Simulation summary

## Hg$_{6}$(PF$_{6}$)Te$_{4}$F$_{3}$ [P1, no. 1]
an independent-particle absorption spectrum (r²SCAN, shifted to HSE06's gap) results
birefringence value (Δn) at λ = 589 nm: 0.163
refractive index n (λ = 589 nm): 2.10
theoretical offset of the absorption edge above E$_{g}$: 0.54 eV